Task: estimate the r2SCAN + spin-orbit coupling result for CrFe (Cmme).
Answer: Cr orbital magnetic moment (spin quantization axis along a) -0.003 μB and m_orb(Cr) for M ∥ b -0.002 μB

Q: What does r2SCAN meta-GGA give for Ca2ZrO4 (Pbam) (at 300 kelvin)?
A: The force from third-order IFCs as % of that from second-order IFCs at classical thermal displacements is 16, the percent 4-phonon contribution to τ⁻¹ of heat-carrying phonons is 6 and the percentage contribution of tunneling to thermal conductivity is 5.